formula & symmetry & case & functional & remark & result & lab value \\
\hline
zinc-blende CdTe & F-43m & at 2 GPa & PET-MAD-S 1.6+D3(BJ) (machine-learned potential) & - & isotropic average of the lattice thermal conductivity tensor at 300 K 3.588 W/mK; orientation-averaged phonon thermal conductivity at 300 K for isotopically pure material 3.646 W/mK & CdTe (F-43m) at ambient pressure: thermal conductivity 0.06 W/(cm K) (298 K, approximate value) \\
Li3BiS4 & P63/mmc & - & r²SCAN+rVV10 & - & mean atomic volume 18.6 Å³/atom & - \\
BaHgO2 & P63/mmc & - & DFT-HSE06 & - & calculated band gap E$_{g}$ 3.97 eV & - \\
YPt2 & Fd-3m & - & DFT-r2SCAN & - & theoretical density 14.23 g/cm^3; cohesive energy (E$_{coh}$) 6.33 eV atom⁻¹; density of states at the Fermi energy 0.45 per eV per atom & - \\
Li$_{2}$GaBO$_{4}$ & Pmn2$_{1}$ & - & DFT-r2SCAN & - & theoretical density 3.75 g/cm^3; cohesive energy (E$_{coh}$) 5.30 eV atom⁻¹ & - \\
Li2MgGeO4 & Pmn21 & - & DFT-r2SCAN & - & theoretical density 3.38 g/cm^3; energy above the convex hull of competing phases -14 meV per atom; cohesive energy (E$_{coh}$) 4.87 eV atom⁻¹ & - \\
half-Heusler LiMgSb & - & - & DFT-HSE06 & - & mean atomic volume 24.0 Å³/atom & - \\
K$_{2}$NiO$_{3}$ & Cmcm & - & r²SCAN+U & - & theoretical density 3.16 g/cm^3; energy above the convex hull of competing phases 53 meV per atom & - \\
TaNbP2 & P4/mmm & - & vdW-DF-cx & - & DOS within ~0.2 eV of E$_{F}$ 0.699 states/eV per atom & - \\
barium hexafluoroplumbate (BaPbF$_{6}$) & R$\bar{3}$ & - & DFT-r2SCAN & - & theoretical density 6.33 g/cm^3; energy above the convex hull of competing phases -29 meV per atom; cohesive energy (E$_{coh}$) 4.23 eV atom⁻¹ & - \\
wurtzite beryllium telluride & P6$_{3}$mc & - & DFT-PBEsol & doubtful & conduction-band effective mass 0.35 m₀ & - \\
InGaPSb & P3m1 & -1.6% biaxial strain in the (0001) plane & PET-OMAD-S (machine-learned potential) & - & strain-induced change in total energy 3.790 meV per atom; average in-plane stress (tensile positive) -1.417 GPa & - \\